Calculated properties

BiHg3SeS3Br (Pm)
functional: r²SCAN+rVV10
unit cell volume (18 atoms): 496.8 Å³

Li2USe2 (I4/mmm, No. 139)
functional: DFT (PBE)
unit cell volume: 188.8 Å³
number of atoms in the cell: 10